Compound; Space group; Case; Theory; Remark; Only stable charge [e]
InGaZnO4; P2/m; Ga on Zn's site next to interstitial H, an ordered alloy; HSE06; shallow levels aren't counted; 2